Calculated properties

Compound & Space group & Theory & Conventional cell volume [Å³] & Number of atoms in the cell & Volume per atom [Å³] \\
\hline
MgS & P3m1 & PET-OMat-S (machine-learned potential) & 369.5 & 16 & 23.09 \\